DFT results

| compound | symmetry | case | functional | wavenumber of the lowest-lying optical phonon at the Brillouin zone centre (negative if imaginary) [1/cm] |
|---|---|---|---|---|
| L11 PtCu | R-3m | +3% biaxial strain in the (11-20) plane | PET-OMAD-S (machine-learned potential) | 93.47 |
| Sc2PbHfO6 | R3 | on the lattice of Sc2PbTiO6 | SevenNet-0 (machine-learned potential) | 83.91 |
| LuBrI2 | P2_1/m | +1.5% biaxial strain in the (010) plane, other dimensions held | HSE06+D3(BJ) | 34.78 |
| Ti2AlC | R3m | - | hybrid DFT (HSE06) | 172.4 |